| compound | space group | method | average distance from Ta to its 6 nearest neighbors [Å] |
|---|---|---|---|
| HfTaCrN₃ | C2/m | DFT (PBEsol) | 2.176 |